First-principles data

[HSE06+D3] MnMo17S36 (Amm2): unit cell volume (Z = 2) = 1795 Å³, volume per atom = 16.62 Å³
[GGA-PBE] ordered GaP0.5As0.5 (R-3m, #166): unit cell volume (hexagonal axes, 12 atoms) = 225.8 Å³
[OFR2] CaAg2Se2 (P-3m1): cell volume V (Z = 1) = 112.0 Å³
[MACE-MPA-0 (machine-learned potential)] LaTlS2 (R-3m, #166): volume of the unit cell (hexagonal axes) = 358.9 Å³, number of formula units Z = 3
[HSE] Ru4IrRhSi2 (P-4m2, #115): unit cell volume (Z = 1) = 106.6 Å³
[GGA-PBEsol] CSiO4 (C2221, #20): cell volume (24 atoms) = 243.4 Å³
[SevenNet-0 (machine-learned potential)] ScIn2GaO6 (R3, #146): unit cell volume (hexagonal axes, Z = 3) = 363.8 Å³, volume per atom = 12.13 Å³
[MACE-MPA-0 (machine-learned potential)] ScB2N3 (Cm, #8): conventional cell volume = 254.2 Å³, number of atoms in the cell = 24